First-principles data

Crystal; Space group; Functional; Result
B4ScTa; Pmmm; MACE-MPA-0 (machine-learned potential); "cell volume V 57.23 Å³; number of formula units Z 1"
F4NO3Ti4; P4/mmm; r2SCAN; "volume of the conventional unit cell 128.3 Å³; number of atoms in the cell 12"